{"formula": "MgMn3O4", "sg": "P-43m, No. 215", "xc": "DFT (r2SCAN)", "ρ [g cm⁻³]": 4.18, "energy relative to competing phases [meV/atom]": 44, "cohesive energy per atom [eV/atom]": 4.98}